Computed values

| Compound | Space group | Method | Direct absorption onset at α = 1 μm⁻¹ [eV] | Computed absorption onset relative to the band gap [eV] | Direct absorption onset at α = 10 μm⁻¹ [eV] | 589 nm absorption coefficient due to k-conserving transitions [per μm] | Ideal PCE at 0.5 μm absorber thickness (direct transitions only) [%] |
|---|---|---|---|---|---|---|---|
| LaAlV2O8 | P-3m1 | r2SCAN shifted to the HSE06 gap | 4.99 | 0.17 | 5.22 | 0.00 | 0.0 |
| CaCu2S2 | I41/amd | r2SCAN shifted to the HSE06 gap | 2.77 | 0.02 | 3.11 | 0.00 | 7.4 |
| Rb2La2NpS6 | C2/m | r2SCAN+rVV10 shifted to the HSE06 gap | 2.91 | 0.10 | 3.85 | 0.00 | 4.0 |
| Li2TlI2Br | P-4m2 | r2SCAN shifted to the HSE06 gap + SOC | 3.74 | 0.73 | 3.95 | 0.00 | 0.3 |